Calculated properties

tetragonal Ge2Se8SiSn (#81); MACE-MPA-0 (machine-learned potential); volume: 29.7 Å³ per atom
monoclinic Mg5O6Zn (#12), (111) surface, outermost layer Mg2O2, subsurface MgZnO2, from the bulk band edges; HSE06; surface electron affinity: 0.46 eV
rhombohedral ClF4Pu2 (#166); r2SCAN+U; permittivity at 633 nm (ε1): 3.7; permittivity at 633 nm (ε2): 0.18
YPdAuSn (F-43m); r2SCAN; bulk modulus: 108 GPa
tetragonal Hf2InPt2Sb (#122); PBEsol; lowest optical phonon at the zone centre (negative if imaginary): 96.59 cm⁻¹
orthorhombic GeSr2, electron transport; r2SCAN + spin-orbit coupling (remark: The undoped crystal's own electrons and holes change the coefficient by 10 μV/K or more up to 10¹⁹ per cm³ at 900 K, and the second set's often at heavier doping and lower temperature too. Those values hang on the gap, and on giving electrons and holes the same relaxation time. r2SCAN usually makes a gap too narrow); Seebeck coefficient at 300 K (doping 1e+18 per cm³): -355 μV/K; Seebeck coefficient at 300 K (doping 1e+19 per cm³): -171 μV/K; Seebeck coefficient at 300 K (doping 1e+20 per cm³): -52 μV/K
triclinic C22H24O6S2 (#2); HSE06; calculated least direct gap: 4.43 eV; calculated band gap with spin-orbit coupling: 4.43 eV
tetragonal NiRhZn2 (#123); r2SCAN; width of hyperbolic range: 0.00 eV; mean interband ε2 from 800 to 2500 nm: 26
Ra2PtScO6 (Fm-3m); r2SCAN; states at Fermi level with spin-orbit coupling: 0.56 per eV per atom
tetragonal Bi4Pd3PtSr2 (#115); r2SCAN+rVV10; mean Bader basin volume (Sr): 20.5 Å³; mean Bader basin volume (Pd): 23.8 Å³; mean Bader basin volume (Pt): 26.8 Å³; mean Bader basin volume (Bi): 28.2 Å³
open-framework Si (Si24) (#63), uniaxial ε_[010] = +1.6%, ε_⊥ = 0; HSE06 (remark: without LO-TO splitting); highest zone-center phonon: 529 cm⁻¹; vs measured: unstrained Si (diamond, Fd-3m): highest zone-centre phonon 519.5 cm⁻¹ (Raman)
cubic CuPtRuTa (#216); r2SCAN; colour CIELAB (L*): 76; colour CIELAB (a*): 1; colour CIELAB (b*): -6; colour CIELAB (C*): 6
Lu on ZnTe(110); r2SCAN; interface energy: -1.49 J/m²
monoclinic Ca3MoO6 (#14); HSE06; calculated least direct gap: 4.00 eV; calculated band gap with spin-orbit coupling: 3.79 eV
rhombohedral Co4Ge2Zn (#166); r2SCAN; electrons per atom (filled shells, Ge 4p): 3.2; band centre from the Fermi level (filled shells, Ge 4p): -4.23 eV
rhombohedral Ag4AlCu3 (#160); EAM (force field); bulk modulus: 115 GPa
tetragonal AgCsMgTe2 (#119); r2SCAN; density: 5.087 g/cm³; mean distance to the nearest neighbour: 3.088 Å; lattice constant a: 4.608 Å; lattice constant c: 16.00 Å; mean distance from the Mg site to its 8 nearest neighbours: 3.060 Å
TbMnSi (Pnma); r2SCAN; field gradient Vzz (Mn): 1.73 ×10²¹ V/m²; field gradient's asymmetry (Mn): 0.97; quadrupole coupling size (Mn): 13.8 MHz; highest NQR line (Mn): 3.67 MHz; field gradient Vzz (Si): 1.94 ×10²¹ V/m²; field gradient's asymmetry (Si): 0.28
Ba3In2As4 (C2/m), (110) surface, 12.5 Å film; HISS+SOC (remark: doubtful: it includes the strain energy of another functional's geometry); surface energy: 0.45 J/m²
tetragonal AlMnSi (#107), antimony substituting for silicon; r2SCAN with HSE06 band edges (remark: further charges may be stable); zero phonon line (hole capture at charge 0): 1.48 eV; relaxation energy (hole capture at charge 0): 0.17 eV; mean phonon energy (hole capture at charge 0): 41 meV; lower bound on the Huang Rhys factor (hole capture at charge 0): 4.1; classical barrier to nonradiative capture (hole capture at charge 0): 2.52 eV; emission peak if radiative (hole capture at charge 0): 1.31 eV
tetragonal CdHgSe4Zn2 (#111); Stillinger-Weber (force field); volume: 25.2 Å³ per atom
Zr3Cu9Al2 (Immm); r2SCAN; states at the Fermi level per eV per atom of its element (Zr 4d): 1.54; states at the Fermi level per eV per atom of its element (Cu 3d): 0.14; states at the Fermi level per eV per atom of its element (Al 3p): 0.50
monoclinic C7H5BrN2 (#14); r2SCAN+rVV10; energy above hull: 296 meV/atom; cohesive energy: 5.10 eV/atom; density: 2.01 g/cm³
orthorhombic Ir2MgSn2 (#59); HSE12s; volume: 18.5 Å³ per atom